DFT results

crystal  space group  case  experiment  method  result
Li4MgSeO6  C2  -  -  r2SCANh  ΔE_f -1.94 eV atom⁻¹
RbNbS3  Cmc21  -  -  r2SCAN+rVV10  electron density-of-states effective mass 1.22 mₑ; m*_e along the lightest axis 0.67 mₑ; electron effective mass in the heaviest direction 4.12 mₑ; interband spacing to the next-higher band at the electron band edge 1.11 eV; hole DOS mass 1.81 mₑ; hole effective mass in the lightest direction 1.16 mₑ
PbReO4I  R3  -  -  r2SCAN+rVV10  crystal density 5.54 g/cm3; energy relative to competing phases 64 meV per atom; cohesive energy 4.89 eV atom⁻¹
TbNiSi3(131)  Cmmm  -  -  PET-MAD  MLIP molecular adsorption energy of CO (MLIP-relaxed structures) -1.97 eV
ZrCo5  P6/mmm  -  -  DFT (PBE)  magnetic moment per atom 1.08 Bohr magnetons per atom
bavsiite (BaVSi2O7)  -  -  BaVSi2O7 (suzukiite): density = 4 g/cm³  r2SCAN+U  crystal density 4.14 g/cm3
InPd2Sb  P-6m2  -  -  DFT (PBEsol)  orientationally averaged ρλ figure of merit 10.08 10⁻¹⁶ Ω m²; basal-plane ρλ 8.181 10⁻¹⁶ Ω m²; (ρλ)_c 18.78 10⁻¹⁶ Ω m²; Hill-averaged Poisson ratio 0.386
NaZnAs  P4/nmm  -  -  HSEsol  calculated E_g 1.18 eV
tetragonal spinel cupric ferrite  -  -  CuFe2O4 (phase not stated): formation enthalpy = -231.35 kcal/mol (298 K)  r2SCAN+U  ΔE_f -1.35 eV atom⁻¹
Mg2Pd  Pnma  wavelength: 633, thickness: 10  -  DFT (r2SCAN)  smallest eigenvalue of the plasma frequency tensor 5.69 eV; 633 nm reflectivity 80 %; localized surface plasmon resonance quality factor −ε_1/ε_2 at 633 nm 1.65; CIELAB lightness 91; redness (a*) -3; b* value 12
stishovite (silicon(IV) oxide)  P42/mnm  +2% strain along the [100] axis, no transverse cell relaxation  -  RPBE+D3  E(ε) − E(0) 3.429 meV per atom; applied uniaxial stress (σ > 0 for tension) 7.429 GPa
Cs3Cr2H3F6  R3m  -  -  r2SCAN+rVV10  magnetic moment per atom 0.00 Bohr magnetons per atom